First-principles data

## monoclinic zinc germanium nitride [#14]
PBEsol results
volume of the unit cell: 191.0 Å³
number of formula units Z: 4

## CuInS2 [P1]
PBE0 results
volume of the unit cell: 258.6 Å³
number of formula units Z: 3
volume per atom: 21.55 Å³

## tetragonal YSc2N3 [#139]
PET-MAD-S 1.6 (machine-learned potential) results
volume of the unit cell (12 atoms): 150.4 Å³

## VCoGe [P42/mmc]
PBEsol results
volume of the unit cell (Z = 2): 82.82 Å³

## hexagonal-diamond germanium
PBE results
volume of the unit cell (4 atoms): 96.53 Å³

## monoclinic BiLuNa2Te4 [#10]
r2SCAN+rVV10 results
volume of the unit cell: 249.8 Å³
number of formula units Z: 1

## 2H-CuAlO2 [P63/mmc]
r2SCAN results
volume of the unit cell: 79.16 Å³
number of atoms in the cell: 8

## cubic calcium scandate [#227]
LDA results
volume of the unit cell: 715.7 Å³
number of formula units Z: 8